Calculated properties

Formula	Space group	Theory	Remark	Maximum imaginary frequency in the phonon spectrum (given as negative) [cm^-1]	ω<sub>max</sub> [cm^-1]	Highest LO phonon frequency at Γ [cm^-1]
Na<sub>3</sub>La<sub>2</sub>(BO<sub>3</sub>)<sub>3</sub>	No. 38	r²SCAN	has imaginary modes	-93	1382	1382
CaAgRuF<sub>6</sub>	No. 102	r²SCAN	has imaginary modes	-199	553	553